First-principles data

1. monoclinic Cr1 Mn2 Na3 Te6 (space group C2/m, #12): r2SCAN+rVV10 Drude plasma energy ħΩ_p 1.76 eV, square root of the mean-square Fermi velocity 3.09 ×10⁵ m/s, product of resistivity and mean free path 52.5 ×10⁻¹⁶ Ω m², lowest plasma frequency ωp 1.29 eV, ωp,max 1.99 eV, electrical resistivity times electron mean free path (ρ·λ) for transport along the best axis 42.3 ×10⁻¹⁶ Ω m²
2. monoclinic Fe2 Sc3 Si4 (space group C2/m, #12): DFT-r2SCAN Drude plasma energy ħΩ_p 1.60 eV, square root of the mean-square Fermi velocity 1.95 ×10⁵ m/s, product of resistivity and mean free path 41.1 ×10⁻¹⁶ Ω m², lowest plasma frequency ωp 1.27 eV, ωp,max 1.92 eV, electrical resistivity times electron mean free path (ρ·λ) for transport along the best axis 31.0 ×10⁻¹⁶ Ω m²
3. Sc2Au3In (space group P-3m1): DFT-r2SCAN Drude plasma energy ħΩ_p 3.52 eV, square root of the mean-square Fermi velocity 4.13 ×10⁵ m/s, product of resistivity and mean free path 17.6 ×10⁻¹⁶ Ω m², lowest plasma frequency ωp 3.04 eV, ωp,max 3.73 eV, electrical resistivity times electron mean free path (ρ·λ) for transport along the best axis 15.9 ×10⁻¹⁶ Ω m²
4. tetragonal Ca2 Ir3 Pt1 Si4 (space group P-4m2, #115): DFT-r2SCAN Drude plasma energy ħΩ_p 3.93 eV, square root of the mean-square Fermi velocity 4.06 ×10⁵ m/s, product of resistivity and mean free path 15.3 ×10⁻¹⁶ Ω m², lowest plasma frequency ωp 2.44 eV, ωp,max 4.49 eV, electrical resistivity times electron mean free path (ρ·λ) for transport along the best axis 12.2 ×10⁻¹⁶ Ω m²